According to DFT (r2SCAN), cubic RuRa2LiO6 [Fm-3m] has a magnetic moment of 1.0 μB/formula unit.

At the r2SCAN+U+rVV10 level, orthorhombic IrTiF5 [Cmmm] shows a magnetic moment of 0.00 μB/formula unit.

At the r2SCAN+rVV10 level, trigonal Mn6Sb2S9 [P-31m] shows a total magnetic moment of 0.00 μB per formula unit.

According to DFT (LDA), trigonal SnVW2Te8 [P3m1] (remark: another spin order may be lower) has a M_tot of 0.53 μB per formula unit.

According to rev-vdW-DF2, orthorhombic InAsTe [Pnma] has a net magnetic moment of 0.00 μB per formula unit.

At the DFT (r2SCAN) level, cubic VPbO3 [Pm-3m] shows a net moment per formula unit of 1.0 μB.

At the DFT (r2SCAN) level, orthorhombic Pr2LiSe3H [Immm] (remark: another spin order may be lower) shows a net magnetic moment of 4.02 μB per formula unit.

According to DFT (r2SCAN), orthorhombic Au4Sr3Ge4 [Immm] has a total magnetic moment of 0.00 μB per formula unit.

At the PBE+U level, BaSr2Mn3O9 [P63/mmc] shows a total spin moment of 0.00 μB/formula unit.

According to r2SCAN+rVV10, orthorhombic Zn2HgTe2Se [Cmc21] has a net magnetic moment of 0.00 μB per formula unit.

At the r2SCAN+U level, Cs2CuCrF6 [Fm-3m] shows a magnetic moment of 0.00 μB per formula unit.

According to DFT-PBEsol, Mn2Pd3Au6 [C2/m] (remark: other calculations of this phase find no net moment) has a magnetic moment of 8.49 μB/formula unit.